Simulation summary

L12 Fe3Al / r²SCAN / theoretical density: 6.68 g/cc [observed: Fe3Al (DO3, Fm-3m): density 6720 kg/m³ (nominal Fe3Al, alloy listed with about 2.5 wt% Cr and 1 wt% Nb)]